1. Mo2Zn9Ga3 in No. 164: r2SCAN Mo 4d partial density of states at the Fermi level per eV per Mo atom 0.54, Zn 3d partial density of states at the Fermi level per eV per Zn atom 0.007, Ga 4s partial density of states at the Fermi level per eV per Ga atom 0.020, Ga 4p partial density of states at the Fermi level per eV per Ga atom 0.31